Simulation summary

| compound | symmetry | theory | weighted surface energy γ̄ (Wulff shape) [J m⁻²] | fractional area of the dominant set of symmetry-equivalent faces on the Wulff polyhedron [%] | equilibrium crystal shape (ECS) flatness | degree of elongation of the equilibrium particle shape | sphericity of the Wulff shape | formation energy of a 5-nanometer particle [eV/atom] |
|---|---|---|---|---|---|---|---|---|
| Zr5Sn3O | P63/mcm | PBEsol | 1.629 | 37 | 1.15 | 1 | 0.97 | -0.898 |